r²SCAN predicts that orthorhombic NbWMo (Fmm2, #42) has a magnetic moment of 0.00 μB per formula unit.

PBEsol+SOC gives tetragonal V2FeCu5 (P-4m2, #115) (remark: another spin order may be lower) a magnetic moment of 0.75 μB per formula unit.